Calculated properties

SevenNet-l3i5 (machine-learned potential) gives ordered Mg0.25Cd0.75O (space group Cm) a cell volume V of 253.0 Å³ and a number of atoms in the cell of 16.
rSCAN predicts that Hf3CN2 (space group I4/mmm) has a cell volume V (12 atoms) of 141.2 Å³ and a volume per atom of 11.76 Å³.
r2SCAN meta-GGA predicts that cubic CaZrF6 (space group Fm-3m) has a cell volume V of 621.1 Å³ and a number of atoms in the cell of 32.
PBE+D3 gives Bi2O2BrI (space group P4mm) a cell volume V of 140.1 Å³, a number of formula units Z of 1 and a volume per atom of 23.34 Å³.
HISS predicts that Bi2Se2Te (space group I4/mmm) has a cell volume V of 297.5 Å³ and a number of formula units Z of 2.
optPBE-vdW gives CrSc2N3 (space group C2/m) a cell volume V of 128.5 Å³ and a number of formula units Z of 2.
r2SCAN+rVV10 predicts that ScAgSrTe2Se (space group Cmcm) has a cell volume V (24 atoms) of 646.6 Å³.
SevenNet-l3i5 (machine-learned potential) predicts that Mo5Nb4Ta (space group P4/mmm) has a cell volume V of 170.4 Å³ and a number of formula units Z of 1.
GGA-PBE gives MnPd3Ge2 (space group Pnma) a cell volume V of 366.0 Å³, a number of formula units Z of 4 and a volume per atom of 15.25 Å³.
r2SCAN+rVV10 predicts that ordered ZnTe0.25Se0.75 (space group P-43m) has a cell volume V of 190.5 Å³ and a number of atoms in the cell of 8.
HSE06 hybrid DFT gives In2Sc4Lu3YN10 (space group C2) a cell volume V (40 atoms) of 503.0 Å³ and a volume per atom of 12.58 Å³.
r2SCAN+rVV10 gives HfIn2I6 (space group R-3) a cell volume V (hexagonal axes) of 1074 Å³ and a number of atoms in the cell of 27.
r2SCAN+D3(BJ) gives IF5 (space group Cmc21) (remark: doubtful: two programs disagree under rev-vdW-DF2) a cell volume V of 373.7 Å³ and a number of atoms in the cell of 24.
r2SCAN+rVV10 gives C15H8Br2O3 (space group P-1) a cell volume V (56 atoms) of 650.7 Å³ and a volume per atom of 11.62 Å³.
DFT-LDA predicts that cubic germanium monosulfide (space group Fm-3m) has a cell volume V of 148.0 Å³, a number of atoms in the cell of 8 and a volume per atom of 18.50 Å³.
r2SCAN+rVV10 gives Bi3La5 (space group P6_3/mcm) a cell volume V of 544.6 Å³ and a number of formula units Z of 2.
r2SCAN+U predicts that MnLa2BaO6 (space group Cm) has a cell volume V (Z = 2) of 319.0 Å³ and a volume per atom of 15.95 Å³.
r2SCAN meta-GGA predicts that Ni4Zr3SiGe3 (space group Imm2) has a cell volume V of 325.3 Å³ and a number of formula units Z of 2.
r2SCAN meta-GGA gives Fe2KS3 (space group Cmcm) a cell volume V of 552.2 Å³ and a number of atoms in the cell of 24.
r2SCAN meta-GGA predicts that Fe3ZrGe2 (space group P6/mmm) has a cell volume V of 87.66 Å³, a number of formula units Z of 1 and a volume per atom of 14.61 Å³.
r2SCAN+rVV10 predicts that Y6CaTe8 (space group Fm-3m) has a cell volume V of 1849 Å³ and a number of formula units Z of 4.
r2SCAN meta-GGA predicts that Bi2Ca2Sr3O2 (space group P-4m2) has a cell volume V of 243.5 Å³ and a number of atoms in the cell of 9.
r2SCAN meta-GGA predicts that ZnZrMgSc (space group P4mm) has a cell volume V of 82.04 Å³, a number of formula units Z of 1 and a volume per atom of 20.51 Å³.
r2SCAN+D3(BJ)+SOC gives ordered CsGaSe0.5Te1.5 (space group C2) a cell volume V of 597.6 Å³, a number of atoms in the cell of 16 and a volume per atom of 37.35 Å³.